Calculated properties

With r2SCAN meta-GGA, we obtain for Cu5 Ga1 in C2/m a ⟨q_Bader⟩(Cu) of -0.05 e and a ⟨q_Bader⟩(Ga) of 0.26 e. With HSE06 hybrid DFT, we obtain for Al1 Ga1 Ru1 in Pmmm a lowest q = 0 optical phonon frequency ν_opt (minus sign if imaginary) of 150.3 1/cm. With r2SCAN with HSE06 band edges, we obtain for a Ca substitutional on Er (Ca_Er) in ErPO₄ (erbium phosphate) in I4₁/amd (remark: further charges may be stable) a number of unpaired non-4f electrons (q = 0) of 1 and a number of unpaired non-4f electrons (q = -1) of 0.00. With GW (G0W0 from r2SCAN), we obtain for La2 O6 Ru1 Sr1 in R-3 a calculated ε(lowest unoccupied) − ε(highest occupied) of 1.408 eV. Calculations on ordered Ba₀.₅Ca₀.₅Pd in Amm2 with r2SCAN meta-GGA yield a Ba-5d N(EF) per eV per Ba atom of 0.21, a Ca-3d N(EF) per eV per Ca atom of 0.10 and a Pd-4d N(EF) per eV per Pd atom of 0.065. With r2SCAN meta-GGA, we obtain for MgGaCrS4 in Imma (at 300 K) a median mean free path of heat carriers of 99 nm, a κ-weighted median phonon speed of 3.6 km s⁻¹ and a median heat-carrier lifetime of 22 ps. Calculations on Sn1 Te4 Zr1 in Cmc2₁ with r2SCAN+SOC (remark: The undoped crystal's own electrons and holes change the coefficient by 10 μV/K or more up to 10¹⁹ per cm³ at 600 K and up to 10²⁰ at 900 K, and the second set's often at heavier doping and lower temperature too. Those values hang on the gap, and on giving electrons and holes the same relaxation time. r2SCAN usually makes a gap too narrow. HSE06 gives these bands a gap of 0.50 eV) yield an intrinsic a-axis conductivity normalised by the relaxation time τ at room temperature of 0.0087 ×10¹⁸ per Ω m s, an intrinsic a-axis conductivity normalised by the relaxation time τ at 600 K of 0.34 ×10¹⁸ per Ω m s, an intrinsic a-axis conductivity normalised by the relaxation time τ at 900 K of 1.5 ×10¹⁸ per Ω m s, a conductivity-to-relaxation-time ratio (undoped, b direction, 300 K) of 0.0046 ×10¹⁸ per Ω m s, a conductivity-to-relaxation-time ratio (undoped, b direction, 600 K) of 0.17 ×10¹⁸ per Ω m s and a conductivity-to-relaxation-time ratio (undoped, b direction, 900 K) of 0.70 ×10¹⁸ per Ω m s. Calculations on BaSr2AsN in P4/mmm with r2SCAN+rVV10 yield a bulk modulus B of 50 GPa. With r2SCAN meta-GGA, we obtain for LiNdP₄O₁₂ (lithium neodymium tetraphosphate) in C2/c (remark: 4f levels left out) a linear pressure coefficient of Eg of 70.1 meV/GPa, a calculated volume deformation potential of the band gap aV of -4.01 eV, a calculated volume deformation potential of the minimum direct band gap of -3.92 eV and a bulk modulus (K) of 57.2 GPa. Calculations on Co1 Ir1 W2 in Pmma with r2SCAN meta-GGA yield a DOS near EF (about ±0.4 eV) of 0.744 states/eV per atom. With r2SCAN+rVV10 with HSE06 band edges, we obtain for a TiSe₂(0001) [P-3m1] contact on NdAlO₃(0001) [R-3c] (remark: this method failed a lab check: a barrier's change between two metals on one substrate; 4f levels left out) a ΦBn of 3.56 eV and a ΦBp of 2.11 eV. Calculations on Ag1 As2 Cs4 Cu1 in C2/m with r2SCAN+rVV10 yield a heat capacity per unit mass at constant volume and 298 K of 0.229 kJ/(kg K).